## Pt5InGa in P4/mmm
r²SCAN results
states at the Fermi level: 0.63 per eV per atom

## (11-20)-oriented BaBiO6Rh surface in P312, trigonal, film 5.4 angstroms in thickness
LDA results
largest spin moment on one atom: 0.001 μB

## Au2La5Pt in Pbam, orthorhombic
r²SCAN results
reflectance (450 nm): 55 %
reflectance (550 nm): 65 %
reflectance (633 nm): 68 %
reflectance (650 nm): 68 %

## Ge2PbSr2 in Cmmm, orthorhombic
r²SCAN results
unscreened plasma energy of free electrons: 4.08 eV
least unscreened plasma energy over polarisations: 3.74 eV
lowest plasmon: 12.35 eV
sunlight absorbed by an opaque piece: 51 %
daylight through a 10 nm film: 37 %
width of hyperbolic range: 0.00 eV

## CuLi2O8W2 in P-1, triclinic
r²SCAN results
bulk over shear modulus: 1.70
longitudinal sound speed: 4.86 km/s
transverse sound speed: 2.79 km/s
mean sound speed: 3.10 km/s
Debye temperature: 419 K
minimum lattice thermal conductivity: 1.2 W/(m K)

## CuGeNi6 in P-6m2, hexagonal
MACE-MPA-0 (machine-learned potential) results
shear modulus (Hill average): 63.36 GPa
Young's modulus (Hill average): 169.4 GPa
elastic constant C11: 269.5 GPa
elastic constant C12: 143.7 GPa
elastic constant C13: 105.7 GPa
elastic constant C33: 308.5 GPa

## CaCsF4Rb in I4mm, tetragonal
PET-MAD-S 1.6 (machine-learned potential) results
volume: 20.6 Å³/atom

## Co2GeSe12Ta4 in C2/m, monoclinic
r2SCAN+rVV10 results
mean Bader charge (Co): 0.23 e
mean Bader charge (Ge): 0.55 e
mean Bader charge (Ta): 1.74 e
mean Bader charge (Se): -0.66 e

## GaLiO4Si in Pna21, orthorhombic
r2SCAN+SOC results
valence spin splitting: 0.00 meV
conduction spin splitting: 0.00 meV

## InRb2Sb2Sr in Ibam, orthorhombic
r2SCAN+rVV10 results
resistivity times mean free path along worst axis: 407 ×10⁻¹⁶ Ω m²

## NdCo2Al8 in Pbam
r²SCAN results
mean Bader charge (Nd): 1.24 e
mean Bader charge (Co): -4.46 e
mean Bader charge (Al): 0.96 e

## Ce3CuGeS7 in P63
r²SCAN results
net moment: 0.25 μB/atom